Computed values

[Boltzmann equation in r²SCAN] Na3TaNb2O6 (#194), temperature: 300: mean lattice thermal conductivity at 300 K by the Boltzmann equation in r2SCAN = 28.13 W/(m K), mean width of the phonons, as a share of their frequency, in r2SCAN at 300 K = 0.9 %, share of the lattice thermal conductivity that is tunnelling between modes at 300 K by the Boltzmann equation in r2SCAN = 0.85 %
[HSE06 hybrid DFT] indium gallium zinc oxide (#160), B_In (remark: further charges may be stable): transition level above valence band (+2/0) = 0.89 eV, transition level below conduction band (+2/0) = 2.14 eV
[PET-MAD-S 1.6+D3(BJ) (machine-learned potential)] C4F12P2 (#2), at 1 GPa: lowest optical phonon at the zone centre (negative if imaginary) = 20.59 cm⁻¹
[r²SCAN+rVV10] C8H20Br4N2Pb (#14): hole mass (along c) = 0.33 m_e, hole mass (along b) = 0.34 m_e
[r²SCAN+U] Ca4MnF10 (#166): Curie Weiss temperature = -23 K
[r2SCAN meta-GGA] Y3Fe4B4C3 (I4/mmm): plasma frequency = 2.03 eV, rms Fermi velocity = 2.73 ×10⁵ m/s, resistivity times mean free path = 37.3 ×10⁻¹⁶ Ω m², lowest plasma frequency = 0.71 eV, highest plasma frequency = 2.44 eV, resistivity times mean free path along best axis = 26.4 ×10⁻¹⁶ Ω m²
[r²SCAN+U] Mg3MnO4 (#65): largest atomic moment = 4.22 μB, magnetisation = 0.00 T, lead of parallel spins over the best other order = -27 meV per magnetic atom
[r²SCAN+rVV10] C8H8BF2LiN2O4 (P21/m): mean Bader charge (F) = -0.87 e
[r²SCAN+rVV10] Fr2HoAgBr6 (#225): mean electron mass = 0.30 m_e
[r²SCAN+rVV10] Cs3GaAs2 (#14): mean Bader basin volume (Cs) = 41.0 Å³, mean Bader basin volume (Ga) = 20.7 Å³, mean Bader basin volume (As) = 45.2 Å³
[r²SCAN+rVV10] C14H10ClNO3S (#2): electrons per atom (filled shells, C 2p) = 2.7, band centre from the valence band top (filled shells, C 2p) = -4.88 eV, electrons per atom (filled shells, H 1s) = 0.7, band centre from the valence band top (filled shells, H 1s) = -5.72 eV, electrons per atom (filled shells, O 2p) = 4.7, band centre from the valence band top (filled shells, O 2p) = -3.85 eV
[r2SCAN meta-GGA] hexagonal terbium trihydride: colour CIELAB (L*) = 58, colour CIELAB (a*) = 2, colour CIELAB (b*) = -6, colour CIELAB (C*) = 6
[r²SCAN+D3(BJ)] RbK2ScCl6 (#148), +1% uniaxial strain along [11-20]: static permittivity = 5.6
[r2SCAN meta-GGA] Hf6C5O (C2/m): wavelength (dip in reflectance) = 600 nm, reflectance (dip in reflectance) = 29 %
[r2SCAN meta-GGA] ZrAgSn2 (#129): superconducting gap = 0.078 meV, London penetration depth = 58 nm, coherence length = 1000 nm, Sommerfeld coefficient with phonon enhancement = 6.6 mJ/(K² mol of formula units), states of both spins at Fermi level = 0.48 per eV per atom, plasma energy = 4.1 eV
[DFT (PBEsol)] MgHgTe2 (P-4m2) (remark: doubtful: two programs disagree under PBEsol): mean lattice thermal conductivity at 300 K = 1.592 W/(m K), mean lattice thermal conductivity at 300 K with a single isotope of each element = 1.605 W/(m K)